Task: estimate the AMSET without the carriers' screening of phonons (r²SCAN's bands fitted to HSE06's, with spin-orbit coupling) result for Sr₃As₄ [#43] (temperature: 600, bands: hse06, carriers: electrons, doping: 19).
Answer: AMSET electron drift mobility at T = 600 K 19 cm²/(V s), electron drift mobility along the second-best axis at T = 600 K from AMSET 19 cm²/(V s), relative contribution of polar optical phonons to electron scattering in the pure crystal at 600 K 97 %, polar optical phonon scattering rate of electrons in the pure crystal at 600 K 157.5 per ps, μn from AMSET at 600 K and 10¹⁹ electrons/cm³ 17 cm²/(V s) and electrical conductivity σ calculated with AMSET for 10¹⁹ cm⁻³ electron doping at 600 K 26 S/cm

Task: estimate the AMSET without the carriers' screening of phonons (r²SCAN's bands fitted to HSE06's, with spin-orbit coupling) result for In₄Al₄SnSiTe₈ [#81] (temperature: 600, bands: hse06, carriers: electrons, doping: 19).
Answer: AMSET electron drift mobility at T = 600 K 106 cm²/(V s), electron drift mobility along the second-best axis at T = 600 K from AMSET 113 cm²/(V s), relative contribution of polar optical phonons to electron scattering in the pure crystal at 600 K 97 %, polar optical phonon scattering rate of electrons in the pure crystal at 600 K 56.2 per ps, μn from AMSET at 600 K and 10¹⁹ electrons/cm³ 69 cm²/(V s) and electrical conductivity σ calculated with AMSET for 10¹⁹ cm⁻³ electron doping at 600 K 110 S/cm

Task: estimate the AMSET without the carriers' screening of phonons (r²SCAN's bands fitted to HSE06's, with spin-orbit coupling) result for ZnHfN₂ [#156].
Answer: AMSET electron drift mobility at T = 600 K 9 cm²/(V s), n-type PF_max at 600 K calculated with AMSET 25.3 μW/(cm K²), Seebeck coefficient calculated with AMSET at 600 K and an electron concentration of 10¹⁹ cm⁻³ -533 uV/K, zT_max (n-type, 600 K, assumed κ_lat) 0.99, electron drift mobility along the second-best axis at T = 600 K from AMSET 12 cm²/(V s) and polar optical phonon scattering rate of electrons in the pure crystal at 600 K 189.6 per ps

Task: estimate the AMSET without the carriers' screening of phonons (r²SCAN's bands fitted to HSE06's, with spin-orbit coupling) result for In₂Te₂Se [#9] (temperature: 600, bands: hse06, carriers: electrons, doping: 19).
Answer: AMSET electron drift mobility at T = 600 K 115 cm²/(V s), electron drift mobility along the second-best axis at T = 600 K from AMSET 105 cm²/(V s), relative contribution of polar optical phonons to electron scattering in the pure crystal at 600 K 96 %, polar optical phonon scattering rate of electrons in the pure crystal at 600 K 78.4 per ps, μn from AMSET at 600 K and 10¹⁹ electrons/cm³ 85 cm²/(V s) and electrical conductivity σ calculated with AMSET for 10¹⁹ cm⁻³ electron doping at 600 K 136 S/cm